t-HfO2(001) on cubic C(100) by r2SCAN+rVV10 with HSE06 band edges → valence band step from C to HfO2 -3.77 eV, conduction band step from C to HfO2 -2.77 eV; vs observed: the interface of C with HfO2: valence band offset 2.6 eV (C's edge is the higher, 120 C ALD film on H-terminated diamond), conduction band offset 2.7 eV (in size, 120 C ALD film on H-terminated diamond)
BaF2(111) on MoO3(100) by r2SCAN+rVV10 with HSE06 band edges → valence band step from MoO3 to BaF2 0.660 eV, conduction band step from MoO3 to BaF2 6.29 eV
F-43m ZnS(110) on I41/amd HfSiO4(101) by r2SCAN+rVV10 with HSE06 band edges → valence band step from HfSiO4 to ZnS 2.21 eV, conduction band step from HfSiO4 to ZnS -1.67 eV
La4O4Se3(100) on LiI(100) by r2SCAN+rVV10 with HSE06 band edges → valence band step from LiI to La4O4Se3 0.92 eV, conduction band step from LiI to La4O4Se3 -1.81 eV
I-42m Cu2CdGeTe4(001) on Fddd Sc2S3(001) by r2SCAN+rVV10 with HSE06 band edges → valence band step from Sc2S3 to Cu2CdGeTe4 1.08 eV, conduction band step from Sc2S3 to Cu2CdGeTe4 -0.327 eV
CaCN2(01-12) on TiO2(110) (P4_2/mnm) by r2SCAN+rVV10 with HSE06 band edges → valence band step from TiO2 to CaCN2 1.77 eV, conduction band step from TiO2 to CaCN2 3.25 eV
CaS(100) on SiSe2(010), lattice match 2 by r2SCAN+rVV10 with HSE06 band edges → valence band step from SiSe2 to CaS 0.889 eV, conduction band step from SiSe2 to CaS 1.63 eV
tetragonal GeO2(100) on Sr2GeSe4(010) by r2SCAN+rVV10 with HSE06 band edges → valence band step from Sr2GeSe4 to GeO2 -2.42 eV, conduction band step from Sr2GeSe4 to GeO2 -1.30 eV